First-principles data

According to r2SCAN+rVV10, C15H16N4O4 (space group C2221) has a hole mass (along a) of 2.8 m_e.
According to r2SCAN+rVV10, Cs3BP2 (space group No. 15) has a hole mass (at 22° from c) of 2.5 m_e, a hole mass (along b) of 4.5 m_e and a hole mass (at 22° from the normal to the bc plane) of 5.8 m_e.
According to r2SCAN+rVV10, ScPuBr4 (space group No. 2) has a hole mass (at 2° from c) of 2.2 m_e and a hole mass (at 4° from a) of 26 m_e.
At the r2SCAN+rVV10 level, MgZrCl6 (space group No. 163) shows a hole mass (in the ab plane) of 5.0 m_e and a hole mass (along c) of 1.1 m_e.
According to r2SCAN+rVV10, C24H20N2O12 (space group No. 2) has a hole mass (at 5° from c) of 4.9 m_e and a hole mass (at 26° from [1−10]) of 10 m_e.
At the r2SCAN+rVV10 level, Tl4Nd3DyS8 (space group No. 166) shows a hole mass (in the ab plane) of 0.52 m_e and a hole mass (along c) of 0.22 m_e.
At the r2SCAN level, Cs2(OH)F (space group No. 11) shows a hole mass (at 4° from a) of 5.6 m_e, a hole mass (along b) of 8.8 m_e and a hole mass (at 4° from the normal to the ab plane) of 27 m_e.
According to r2SCAN+rVV10, CaBi2O4 (space group No. 166) has a hole mass (in the ab plane) of 2.4 m_e and a hole mass (along c) of 5.3 m_e.
According to r2SCAN+rVV10, InCrSe3 (space group Cmc21) has a hole mass (along b) of 0.29 m_e, a hole mass (along c) of 0.98 m_e and a hole mass (along a) of 1.2 m_e.
At the r2SCAN+rVV10 level, C30H48O2 (space group No. 2) shows a hole mass (along a) of 2.4 m_e and a hole mass (at 13° from [011]) of 33 m_e.
At the r2SCAN+U level, NiMn(PO4)2 (space group P21/m) shows a hole mass (along b) of 3.6 m_e, a hole mass (along [101]) of 6.1 m_e and a hole mass (at 24° from a) of 32 m_e.
At the r2SCAN+rVV10 level, K2PrBiS4 (space group No. 10) shows a hole mass (along a) of 0.41 m_e and a hole mass (along b) of 3.3 m_e.
At the r2SCAN level, RbYTe2O8 (space group No. 15) shows a hole mass (at 6° from the normal to the ab plane) of 3.6 m_e, a hole mass (at 6° from a) of 10 m_e and a hole mass (along b) of 18 m_e.
At the r2SCAN level, Sr2NpHfO6 (space group No. 12) shows a hole mass (along b) of 11 m_e and a hole mass (at 19° from the normal to the ab plane) of 17 m_e.
At the r2SCAN+U+rVV10 level, Na3Tl3MnBr8 (space group R-3m) shows a hole mass (in the ab plane) of 2.0 m_e and a hole mass (along c) of 0.37 m_e.
According to r2SCAN+rVV10, Rb3MgGe2Br9 (space group P-3m1) has a hole mass (in the ab plane) of 1.4 m_e and a hole mass (along c) of 0.47 m_e.
According to r2SCAN+rVV10, ZnCl2 (space group P42/nmc) has a hole mass (in the ab plane) of 2.0 m_e and a hole mass (along c) of 4.4 m_e.
According to r2SCAN+U, BaMnRuO6 (space group No. 149) has a hole mass (in the ab plane) of 0.76 m_e and a hole mass (along c) of 4.1 m_e.
At the r2SCAN+rVV10 level, Cs2Ag3Br5 (space group C2/m) shows a hole mass (along c) of 0.67 m_e, a hole mass (along b) of 14 m_e and a hole mass (normal to the bc plane) of 49 m_e.
According to r2SCAN, Sr2Zn3F10 (space group No. 12) has a hole mass (at 28° from the normal to the ab plane) of 9.0 m_e, a hole mass (along b) of 10 m_e and a hole mass (at 9° from [10−1]) of 24 m_e.
At the r2SCAN+rVV10 level, Sr2CeThP4 (space group No. 10) shows a hole mass (along b) of 0.71 m_e, a hole mass (at 6° from the normal to the bc plane) of 0.84 m_e and a hole mass (at 6° from c) of 1.2 m_e.
At the r2SCAN+rVV10 level, Ba3SnP4 (space group No. 62) shows a hole mass (along b) of 0.24 m_e, a hole mass (along a) of 0.91 m_e and a hole mass (along c) of 2.1 m_e.
According to r2SCAN+rVV10, CsKNpCl6 (space group No. 163) has a hole mass (along c) of 12 m_e.
At the r2SCAN+rVV10 level, Rb3Mg2Cl7 (space group I4/mmm) shows a hole mass (in the ab plane) of 4.0 m_e and a hole mass (along c) of 12 m_e.
At the r2SCAN+rVV10 level, C10H18BrNO4S (space group P21) shows a hole mass (along b) of 2.9 m_e and a hole mass (along a) of 31 m_e.
At the r2SCAN+rVV10 level, Rb2ReOCl5 (space group No. 107) shows a hole mass (in the ab plane) of 1.6 m_e.
According to r2SCAN+U, MgNi2O4 (space group No. 2) has a hole mass (at 15° from a) of 1.6 m_e, a hole mass (at 18° from [1−11]) of 3.0 m_e and a hole mass (at 10° from [011]) of 11 m_e.
At the r2SCAN+U level, CaLaCrVO6 (space group No. 7) shows a hole mass (normal to the bc plane) of 17 m_e, a hole mass (along b) of 18 m_e and a hole mass (along c) of 19 m_e.
At the r2SCAN level, LaMg3P3 (space group No. 148) shows a hole mass (in the ab plane) of 1.2 m_e and a hole mass (along c) of 0.27 m_e.
According to r2SCAN, Rb2Cd3O4 (space group No. 15) has a hole mass (at 2° from the normal to the bc plane) of 1.9 m_e, a hole mass (along b) of 3.3 m_e and a hole mass (at 2° from c) of 5.5 m_e.
According to r2SCAN+rVV10, Sr3GeS4 (space group No. 31) has a hole mass (along b) of 0.49 m_e, a hole mass (along c) of 0.50 m_e and a hole mass (along a) of 2.7 m_e.
At the r2SCAN+U level, Mg2FeSbO6 (space group R3) shows a hole mass (in the ab plane) of 5.8 m_e and a hole mass (along c) of 5.2 m_e.